crystal & symmetry & system & functional & electronic specific heat coefficient Cel/T [mJ/(mol K²)] \\
\hline
NbCoMo₄ & Cmmm, no. 65 & - & PBEsol+DMFT & 35.292 \\
Ca₂PtNi₃P₄ & P-4m2, no. 115 & - & PBEsol+DMFT & 14.27 \\
Ru9O10 & P-1 & - & PBEsol+DMFT & 74.67 \\
Pd6HfSn & Fm-3m & - & PBEsol+DMFT & 3.760 \\
Ti₂FeRh & Fm-3m, no. 225 & - & PBEsol+DMFT & 13.532 \\
Co₂O & P-31m, no. 162 & - & PBEsol+DMFT & 126.72 \\
WPt₆Ni & P4/mmm, no. 123 & - & PBEsol+DMFT & 30.856 \\
VHf₂Se₆ & P-31m, no. 162 & - & PBEsol+DMFT & 48.807 \\
ordered ZrW₀.₅Mo₁.₅ & R-3m, no. 166 & - & PBEsol+DMFT & 3.792 \\
CaLaTi₂O₆ & R32, no. 155 & - & PBEsol+DMFT & 12.39 \\
VPd3 & Pm-3m & +1% biaxial strain in the (001) plane & PBEsol+DMFT & 73.40 \\
Cr₂FeGa & F-43m, no. 216 & - & PBEsol+DMFT & 20.012 \\